Computed values

r2SCAN predicts that ZrCoNi (Imma) has a cell volume V (12 atoms) of 165.8 Å³ and a volume per atom of 13.82 Å³. SevenNet-l3i5 (machine-learned potential) predicts that B2 ScAl (Pm-3m) has a cell volume V (2 atoms) of 38.63 Å³ and a volume per atom of 19.31 Å³. MACE-MPA-0 (machine-learned potential) gives Ti4GaC2O (P-6m2, No. 187) a cell volume V of 94.85 Å³ and a number of atoms in the cell of 8. PBEsol predicts that MgZnTe2 (P3m1, No. 156) has a cell volume V of 122.4 Å³ and a number of formula units Z of 1.